DFT results

NaNbO3 (sodium niobate) in Pnma
functional: r2SCAN meta-GGA
calculated density: 4.65 g/cm³
formation energy with respect to competing phases: 7 meV atom⁻¹
cohesive energy: 5.94 eV atom⁻¹
experiment: NaNbO3 (orthorhombic, Pbcm): density = 4.55 g/cm³

C2NaO6Sc in R-3
functional: r2SCAN meta-GGA
calculated density: 2.83 g/cm³
cohesive energy: 5.98 eV atom⁻¹

Cl6NiRu in R-3
functional: r²SCAN+U+rVV10
calculated density: 3.84 g/cm³
formation energy with respect to competing phases: 77 meV atom⁻¹

Ba32Y15IrO48F16 in Cm
functional: r2SCAN meta-GGA
calculated density: 5.61 g/cm³
formation energy with respect to competing phases: 13 meV atom⁻¹
cohesive energy: 5.95 eV atom⁻¹

CuNb2Si2 in Immm
functional: r2SCAN meta-GGA
calculated density: 6.996 g/cm³
mean nearest-neighbour (NN) spacing: 2.454 Å
a: 3.692 Å
b-axis lattice constant: 5.153 Å
unit-cell edge length c: 7.624 Å
average of the 4 shortest interatomic distances from the Cu site: 2.307 Å

AsGeMgMn2Na in P4mm
functional: r2SCAN meta-GGA
calculated density: 4.49 g/cm³
formation energy with respect to competing phases: 60 meV atom⁻¹
cohesive energy: 3.10 eV atom⁻¹
density of states at the Fermi level: 0.17 per eV per atom

Ge3Ir2Si in Pm
functional: r2SCAN meta-GGA
calculated density: 10.42 g/cm³
mean nearest-neighbour (NN) spacing: 2.443 Å
a: 5.825 Å
b-axis lattice constant: 2.882 Å
unit-cell edge length c: 5.985 Å
β (conventional cell): 90.82 deg

Ga3AlN2Sb2 in R3m
functional: r2SCAN meta-GGA
calculated density: 5.490 g/cm³
mean nearest-neighbour (NN) spacing: 2.133 Å
a: 3.703 Å
unit-cell edge length c: 38.78 Å
average of the 4 shortest interatomic distances from the Sb site: 2.594 Å